First-principles data

With SevenNet-0 (machine-learned potential), we obtain for MoAl (space group Fd-3m) a unit-cell volume (Z = 8) of 249.4 Å³.
Calculations on ScBN2 (space group R3m) with vdW-DF-C09 yield a cell volume (hexagonal axes, Z = 3) of 118.4 Å³.
Calculations on La2InGa (space group P4/mmm) with PET-OMat-S (machine-learned potential) yield a cell volume of 115.9 Å³ and a number of formula units Z of 1.
Calculations on L11 NiCu with DFT-PBEsol yield a conventional cell volume (hexagonal axes) of 64.53 Å³, a number of formula units Z of 3 and a volume per atom of 10.76 Å³.